Calculated properties

At the HSEsol level, α-pentatantalum trisilicide shows a unit cell volume (Z = 4) of 495.7 Å³.
According to EAM (force field), Co2Ag3Cu3 in Amm2 has a unit cell volume (16 atoms) of 223.1 Å³.
According to r2SCAN+rVV10, CsLiZnTe2 in I-4m2, #119 has a unit cell volume of 307.3 Å³, a number of formula units Z of 2 and a volume per atom of 30.73 Å³.
At the PBE level, MnP-type zirconium monotelluride shows a unit cell volume (8 atoms) of 196.4 Å³.
At the optB88-vdW level, TiPd austenite shows a unit cell volume of 31.91 Å³ and a number of formula units Z of 1.
At the PBEsol level, Zr2WAu in P4/mmm, #123 shows a unit cell volume of 75.01 Å³ and a number of formula units Z of 1.
At the r2SCAN+rVV10 level, CsNaTiO3 in Cmcm shows a unit cell volume (Z = 4) of 371.5 Å³ and a volume per atom of 15.48 Å³.
At the r2SCAN level, NaTlSe in P4/nmm shows a unit cell volume (Z = 2) of 167.8 Å³.
At the rev-vdW-DF2 level, TiCrTe4 in C2/m shows a unit cell volume of 311.8 Å³ and a number of formula units Z of 2.
According to OFR2, Hf2Zr2CN3 in Pmmm, #47 has a unit cell volume of 95.23 Å³ and a number of formula units Z of 1.
According to PBEsol, ZnSnO2 in Pmmn has a unit cell volume of 108.9 Å³ and a number of formula units Z of 2.
According to PBE, Zr2Mn12GaSn11 in P-6m2, #187 has a unit cell volume of 445.6 Å³, a number of atoms in the cell of 26 and a volume per atom of 17.14 Å³.
According to PET-MAD-S 1.6 (machine-learned potential), GaAl in P-3m1, #164 has a unit cell volume of 100.1 Å³ and a number of formula units Z of 3.
According to SevenNet-l3i5 (machine-learned potential), zinc-blende copper(I) fluoride has a unit cell volume (Z = 4) of 112.4 Å³.
According to PBEsol, Rb2Li2SeTe in P4mm, #99 has a unit cell volume of 172.0 Å³ and a number of formula units Z of 1.
At the r2SCAN+rVV10 level, V2Se9 in C2/c, #15 shows a unit cell volume (44 atoms) of 1083 Å³.
At the PET-MAD-S 1.6 (machine-learned potential) level, YScF6 in Fm-3m, #225 shows a unit cell volume (Z = 4) of 588.2 Å³ and a volume per atom of 18.38 Å³.
At the r2SCAN level, Ca26ZnF54 in Fm-3m, #225 shows a unit cell volume of 4296 Å³, a number of atoms in the cell of 324 and a volume per atom of 13.26 Å³.
According to MACE-MPA-0 (machine-learned potential), CsPt2S3 in R-3m has a unit cell volume (hexagonal axes, Z = 6) of 993.3 Å³.
According to r2SCAN, CuZn in P213, #198 has a unit cell volume of 102.4 Å³ and a number of atoms in the cell of 8.
At the PBEsol level, petzite Ag3AuTe2 shows a unit cell volume of 1072 Å³, a number of atoms in the cell of 48 and a volume per atom of 22.34 Å³.
According to PBE, BaAgSb in P63/mmc, #194 has a unit cell volume (Z = 2) of 193.4 Å³.
At the r2SCAN level, LuMnCo4 in Cmmm shows a unit cell volume of 168.8 Å³ and a number of formula units Z of 2.
At the r2SCAN level, La2Pt3Ge in Pmm2, #25 shows a unit cell volume of 136.0 Å³ and a number of atoms in the cell of 6.